crystal	symmetry	method	result
K2MgZnAs2	P-4m2	HSE06+D3	conventional cell volume 141.7 Å³; number of atoms in the cell 6
GaIn<sub>5</sub>TlO<sub>9</sub>F<sub>3</sub>	P1	r2SCAN+rVV10	unit cell volume (Z = 1) 235.0 Å³